{"compound": "HfSnCl6", "space_group": "R-3", "method": "r2SCAN+rVV10", "total magnetic moment per formula unit [μB]": 0.00}
{"compound": "HfZrMoO₆", "space_group": "Cm", "method": "DFT-PBEsol", "remark": "another spin order may be lower", "total magnetic moment per formula unit [μB]": 2.00}